{"formula": "Se3Y4Zn", "sg": "Pm-3m", "xc": "r2SCAN meta-GGA", "volume [Å³/atom]": 24.3}
{"formula": "junction between Al0.125Ga0.875Sb and InAs, (110) orientation, at the in-plane lattice constant of InAs", "xc": "HSE06 + spin-orbit coupling", "electron barrier from the first layer into the second [eV]": -1.027, "hole barrier from the first layer into the second [eV]": 0.586, "computed first layer's gap [eV]": 0.741, "computed second layer's gap [eV]": 0.300}
{"formula": "Ac3LiMnO6", "sg": "R-3c", "xc": "r2SCAN0", "net magnetic moment [μB/atom]": 0.00}
{"formula": "orthorhombic LaO3Y", "sg": "Pnma", "xc": "DFT (PBEsol)", "volume [Å³/atom]": 14.9}
{"formula": "monazite-type LaO4V", "case": "holes", "xc": "r2SCAN + spin-orbit coupling", "highest power factor over relaxation time (300 K) [×10¹⁰ W/(m K² s)]": 6.3, "highest power factor over relaxation time (600 K) [×10¹⁰ W/(m K² s)]": 8.0, "highest power factor over relaxation time (900 K) [×10¹⁰ W/(m K² s)]": 8.6}
{"formula": "Ca2Ni3O8", "sg": "C2/m", "xc": "r2SCAN meta-GGA", "r2SCAN gap without the coupling [eV]": 1.03}
{"formula": "CoNiSi2Zr", "sg": "I-4m2", "xc": "r2SCAN meta-GGA", "resistivity times mean free path along worst axis [×10⁻¹⁶ Ω m²]": 25.4}
{"formula": "Ag4Au5Cu2", "sg": "Pbam", "xc": "r2SCAN meta-GGA", "plasma frequency [eV]": 6.23, "rms Fermi velocity [×10⁵ m/s]": 9.62, "resistivity times mean free path [×10⁻¹⁶ Ω m²]": 12.9, "lowest plasma frequency [eV]": 5.22, "highest plasma frequency [eV]": 7.41, "resistivity times mean free path along best axis [×10⁻¹⁶ Ω m²]": 8.70}
{"formula": "MnTiZr6", "sg": "P-6m2", "xc": "r2SCAN meta-GGA", "volume [Å³/atom]": 21.7}
{"formula": "TlBiTe2", "sg": "R-3m", "xc": "r2SCANh", "formation energy [eV/atom]": -0.36}
{"formula": "glassy hafnium titanium scandium oxide (Hf0.35Ti0.34Sc0.31O1.845)", "xc": "r2SCAN+rVV10", "remark": "a learned potential made the glass", "harmonic heat capacity (500 K) [J/(g K)]": 0.517, "harmonic heat capacity (600 K) [J/(g K)]": 0.535}
{"formula": "ordered Sr0.5Ca0.5Se0.5S0.5", "sg": "R3m", "xc": "r2SCAN meta-GGA", "r2SCAN gap without the coupling [eV]": 2.60}